First-principles data

Compound  Space group  Theory  Result
orthorhombic TiSn2  Fddd  r2SCAN  400–700 nm absorption cross section per volume of a sphere in water in the small-particle limit 14 μm²/μm³; 700–1350 nm absorption cross section per volume of a sphere in water in the small-particle limit 5.0 μm²/μm³
tetragonal Au5GeBi  P4/mmm  r2SCAN  reflectivity for light of wavelength 450 nm 62 %; reflectivity for light of wavelength 550 nm 65 %; reflectivity for light of wavelength 633 nm 65 %; reflectivity for light of wavelength 650 nm 66 %
monoclinic C4H6N2Te3  P2_1/c  rVV10  m_e* 2.23 m_e
trigonal SrIrTeO6  P-31c  r2SCAN  energy above the convex hull 28 meV per atom; cohesion energy 4.73 eV per atom; ρ 6.51 g cm⁻³; heat of formation with spin-orbit effects included -1.602 eV per atom
Sr2FePuO6  P21/c  HSE06  largest magnitude of the magnetisation integrated over one Fe-centred atomic sphere 4.03 μB; largest magnitude of the magnetisation integrated over one Pu-centred atomic sphere 2.98 μB
triclinic C10H10FNO3S  P-1  HSE06  theoretical electronic band gap 2.85 eV
tetragonal TiTaO4  I4_1md  r2SCAN+U shifted to the HSE06 gap  refractive index at 589 nm (E ⊥ c) 2.29; c-axis refractive index at 589 nm 2.53
MgSn5N4  Pmm2  r2SCAN+rVV10  ρ 4.89 g cm⁻³; signed distance to the hull of all other phases (positive above) 95 meV per atom; cohesion energy 3.97 eV per atom; DOS at E_F 0.08 per eV per atom